With r²SCAN, we obtain for calcium platinum silicide (CaPt2Si2) (I4/mmm) a plasmonic quality −ε1/ε2 at 532 nm of 0.61, a reflectance at 532 nm of 54 %, a transmittance of daylight through a film 10 nm thick of 45 % and a contrast of the reflectance between polarisations at 532 nm of 15 points.